Simulation summary

BaPb (Cmcm, #63) by r2SCAN → unit cell volume (8 atoms) 334.0 Å³, volume per atom 41.75 Å³
cubic perovskite LaScO3 (Pm-3m) by SevenNet-0 (machine-learned potential) → unit cell volume (Z = 1) 67.77 Å³
CsAgTeS₃ (P2₁/c, #14) by r2SCAN+rVV10 → unit cell volume (24 atoms) 696.0 Å³
rock-salt ScS (Fm-3m) by rev-vdW-DF2 → unit cell volume (8 atoms) 138.9 Å³, volume per atom 17.37 Å³
AlB2-type vanadium diboride by optB88-vdW → unit cell volume (Z = 1) 23.65 Å³
cubic SrVO3 (Pm-3m) by CHGNet 0.3.0 (machine-learned potential) → unit cell volume (Z = 1) 59.59 Å³
ScTaFe₂ (P4/mmm, #123) by r2SCAN → unit cell volume (4 atoms) 57.36 Å³, volume per atom 14.34 Å³
brookite TiO2 (Pbca) by Buckingham (force field) → unit cell volume 253.6 Å³, number of formula units Z 8, volume per atom 10.57 Å³
HfPtZn₂ (Fm-3m, #225) by HSE06 → unit cell volume (16 atoms) 248.6 Å³
Zn₂GeO₄ (zinc germanate) (R-3, #148) by BLYP → unit cell volume (hexagonal axes) 1796 Å³, number of atoms in the cell 126
MgCdCo₄O₆ (P3m1, #156) by PET-OMat-S (machine-learned potential) → unit cell volume 156.4 Å³, number of formula units Z 1, volume per atom 13.04 Å³
V (Im-3m) by PBEsol → unit cell volume (2 atoms) 25.89 Å³